First-principles data

| crystal | symmetry | method | unit cell volume (hexagonal axes) [Å³] | number of atoms in the cell | volume per atom [Å³] |
|---|---|---|---|---|---|
| AgScO2 | R-3m | PET-OMat-S (machine-learned potential) | 155.0 | 12 | 12.92 |